Calculated properties

Within GGA-PBEsol, TaNbGa [I4mm] (remark: doubtful: two programs disagree under PBEsol) is found to have a k at 589 nm of 2.795.